First-principles data

Within GFN1-xTB (tight binding), cubic BAs (F-43m) is found to have a mean electron mass of 0.35 electron masses.
Within HSE (33% exact exchange) with charged-cell correction, GaP with a GaAs content of 35% and zinc doping of 10^19.3 cm⁻³, for a growth temperature of 1000 °C and an anion share of 0.45 is found to have an acceptor level of 0.0391 eV.
Within r²SCAN+rVV10, AgBaLuSe3 (Cmcm) is found to have a volume of 26.0 Å³ per atom.
Within MACE-MPA-0 (machine-learned potential), CaRu2P2 (I4/mmm) is found to have a volume of 16.4 Å³ per atom.
Within a learned potential, quasi-harmonic to first order, on a structure that the potential relaxed and DFT didn't, ScPdSn (P-62c) is found to have a thermal expansion along c at 300 K by a learned potential of 6.4 10⁻⁶/K.
A sheet of WMoAs2I2 (Pm) (2-layer) was studied in PBE+D3(BJ), where its cleavage energy equals 0.60 J/m².
Within r²SCAN, of the electrons alone, at long wavelengths, Na7Hf6F31 (R-3) is found to have a refractive index of 1.532 and a birefringence of 0.007.
Within DFT (LDA), TiSiC2 (P3m1) is found to have a lowest optical phonon at the zone centre (negative if imaginary) of 206.1 cm⁻¹.
InI2Cl (Cmcm) was studied in r²SCAN+rVV10, where its field gradient Vzz at I equals 78.42 10²¹ V/m², its asymmetry η of the gradient at I equals 0.05 and its frequency of ¹²⁷I's highest NQR line equals 391.2 MHz.
Within PBE+D3(BJ), BiSbSTe2 (Cm) (+0.8% biaxial strain in the (100) plane) is found to have an energy relative to the unstrained cell of 0.841 meV/atom and a mean in-plane stress, positive in tension of 0.574 GPa.
BaMgS2 (R-3m) (lattice parameters set to SrMgS2 values) was studied in DFT-PBE, where its static permittivity equals 13.7.
Cs2Os2O9 (P1) was studied in DFT-r2SCAN, where its density equals 5.17 g/cm³, its energy above competing phases equals -13 meV/atom and its cohesive energy equals 4.66 eV/atom.
Within DFT-HSE06, NaLuOsH6 (F-43m) is found to have a theoretical band gap of 4.18 eV.
In the lab, Na3Sb (P63/mmc) shows a surface ionisation energy of 3.1 eV (film, photoelectric threshold energy, photoemission threshold). Within DFT-PBE, the (0001) surface of Na3As-type Na3Sb (d_slab = 19.1 Å) is found to have a surface ionization energy of 2.84 eV.
Li2MnSn (Fm-3m) was studied in DFT-PBE, where its density equals 4.69 g/cm³, its energy above competing phases equals 253 meV/atom, its cohesive energy equals 2.61 eV/atom and its states at Fermi level equals 0.30 per eV per atom.
A sheet of CaCl2 (two layers, parallel, Cl over Cl) was studied in PET-OMAD-S+D3(BJ) (machine-learned potential), where its binding energy of the two layers equals 0.157 J/m².
TiCr2H4 (I4/mmm) was studied in DFT-r2SCAN, where its density equals 4.67 g/cm³, its energy above competing phases equals 36 meV/atom, its cohesive energy equals 3.20 eV/atom and its states at Fermi level equals 0.34 per eV per atom.
Within r²SCAN+rVV10, Pd2BrCl3 (P1) is found to have a density of 4.88 g/cm³, an energy above competing phases of 5 meV/atom and a cohesive energy of 3.01 eV/atom.
B2 LuAu was studied in DFT-PBEsol (remark: without LO-TO splitting), where its top optical phonon equals 91 cm⁻¹.
Cs2BiGaF6 (C2/m) was studied in DFT-r2SCAN, where its density equals 4.85 g/cm³ and its cohesive energy equals 3.88 eV/atom.
FePt3O6 (Cmmm) was studied in r²SCAN+U, where its density equals 10.85 g/cm³ and its energy above competing phases equals 11 meV/atom.
SrPbAsBr (Pmm2) was studied in PBE+D3 (remark: doubtful: the gap is so narrow that the bands may be inverted), where its hole mass (harmonic mean over directions) equals 0.893 m_e.
rhombohedral Al4C3 (uniaxially strained by +2.4% along [0001]) was studied in DFT-HSE06, where its theoretical smallest direct gap equals 2.933 eV.
VMnRh2 (Fm-3m) was studied in DFT-r2SCAN, where its density equals 9.34 g/cm³, its cohesive energy equals 5.12 eV/atom and its states at Fermi level equals 0.715 per eV per atom.
Within ΔSCF with r²SCAN, the C_B(-1,-1) C_B(0,0) C_B(1,0) C_B(1,1) C_N(-1,-1) C_N(0,0) C_N(1,0) Be_B(0,-1) defect complex in hBN at strain ε = (0%, +1%) is found to have a triplet above the ground state of 2.53 eV.
SrAg2SiS4 (I222) was studied in DFT-HSE06, where its theoretical least direct gap equals 2.14 eV.
Within DFT-r2SCAN, Na7HgCd (F222) is found to have a share of sunlight that a flat surface absorbs of 15 %, a plasmonic quality −ε1/ε2 at 555 nm of 4.40, a reflectance at 555 nm of 85 %, a transmittance of daylight through a film 10 nm thick of 68 %, a contrast of the reflectance between polarisations at 555 nm of 15 points and a ratio of the second-greatest to the greatest of the three principal plasma energies of 0.61.
Within DFT-r2SCAN, Ru2AuAl3 (P-3m1) is found to have a net moment of 0.00 μB per atom.
CoGeO2(OH)2 (Fdd2) was studied in r²SCAN+U, where its volume equals 7.9 Å³ per atom.
CsGeBr3 (Amm2) (start: r²SCAN) was studied in G₀W₀@r²SCAN, where its least direct gap by G0W0 from r2SCAN equals 1.90 eV and its excess of the least direct gap over the band gap by G0W0 from r2SCAN equals 0.00 eV.
Within PET-OMAD-S (machine-learned potential), WVC2 (P-6m2) is found to have a bulk modulus of 276 GPa.
Within DFT-r2SCAN, Ta4N5 (I4/m) is found to have a resistivity at 300 K of 77.7 μΩ cm.